- Ti2WCr3 [P4/mmm, No. 123]: BEEF-vdW volume of the unit cell 84.05 Å³, number of formula units Z 1
- Cs3SbTe4 [I-43m, No. 217]: r²SCAN+rVV10 volume of the unit cell 744.0 Å³, number of atoms in the cell 16
- HfZr4N5 [I4/m, No. 87]: r2SCAN cell volume V 239.4 Å³, number of formula units Z 2
- Rb3Co2F9 [P63/mmc]: PBE+U cell volume V 474.3 Å³, number of formula units Z 2
- TcO(SO4) [Cmc21]: r2SCAN conventional cell volume (28 atoms) 377.7 Å³, volume per atom 13.49 Å³
- orthorhombic Gd2TiO5: HSE06 unit cell volume (32 atoms) 444.5 Å³
- In3GaAs2P2 [Pmm2]: HSE06 unit-cell volume 204.8 Å³, number of atoms in the cell 8
- LaIn3 [Pm-3m, No. 221]: PET-OMAD-S (machine-learned potential) conventional cell volume (Z = 1) 103.9 Å³
- CsCl-type YRh: r²SCAN+rVV10 cell volume V (Z = 1) 39.38 Å³
- CsRb3K2Tl2Te4 [Pm, No. 6]: PBE0-1/3 cell volume V 572.5 Å³, number of atoms in the cell 12
- WN2 [P-6m2, No. 187]: PBE unit cell volume (3 atoms) 28.78 Å³
- SrNbO2S [P4/mmm, No. 123]: LDA cell volume (Z = 1) 78.13 Å³
- CaDy2Te4 [P2/m]: r²SCAN+rVV10 cell volume V 237.8 Å³, number of formula units Z 1, volume per atom 33.97 Å³
- KIrS2 [P-3m1, No. 164]: r2SCAN cell volume V 81.36 Å³, number of atoms in the cell 4
- NiSc4N3 [P4/nmm, No. 129]: r2SCAN unit cell volume (Z = 2) 200.8 Å³
- AgPbBiSe3 [Imm2, No. 44]: r²SCAN+rVV10 unit-cell volume (Z = 2) 311.3 Å³
- LiCuMn2N2 [Pm, No. 6]: r2SCAN unit cell volume 65.76 Å³, number of formula units Z 1
- defect chalcopyrite ZnIn2Se4: PBEsol cell volume V 370.0 Å³, number of atoms in the cell 14
- PtAg3 [P4/mmm, No. 123]: EAM (force field) unit cell volume 64.59 Å³, number of atoms in the cell 4
- Sn2Ge2PAs3 [C2]: PBEsol volume of the unit cell 373.7 Å³, number of formula units Z 2
- hexagonal VSi2: r2SCAN unit cell volume 112.4 Å³, number of formula units Z 3, volume per atom 12.49 Å³
- cubic perovskite CsEuF3: r²SCAN+rVV10 volume of the unit cell (Z = 1) 107.0 Å³
- Ra3CaO4 [Cmmm]: optB86b-vdW cell volume V (16 atoms) 333.2 Å³
- LaCoZnGa2 [I-4m2, No. 119]: r2SCAN unit cell volume 188.7 Å³, number of formula units Z 2